Calculated properties

r²SCAN gives rocksalt magnesium selenide (MgSe) a vibrational entropy S_vib at T = 50 K of 5.2 J/(mol K), a vibrational entropy S_vib at T = 100 K of 20.8 J/(mol K), a vibrational entropy S_vib at T = 200 K of 47.4 J/(mol K), a vibrational entropy S_vib at T = 298 K of 65.6 J/(mol K), a vibrational entropy S_vib at T = 600 K of 99.4 J/(mol K) and a vibrational entropy S_vib at T = 1000 K of 124.6 J/(mol K). Experimentally, it has a standard entropy of 62.76 J/(mol K) (rock salt, 298 K).
r2SCAN, harmonic predicts that CrMnB₃ in Cmcm has a vib. entropy (298 K, r2SCAN) of 62.0 J/(mol K), a highest optical phonon frequency at the Gamma point calculated with r2SCAN without LO/TO splitting of 952 cm^-1, a phonon ω_min (r2SCAN, negative if imaginary, else 0) of 0 cm^-1, a r2SCAN-calculated lowest optical vibrational frequency at Γ (minus sign for imaginary modes) of 179 cm^-1, an average phonon frequency (r2SCAN) of 486 cm^-1 and a DFT-r2SCAN zero point energy of 90.4 meV/atom.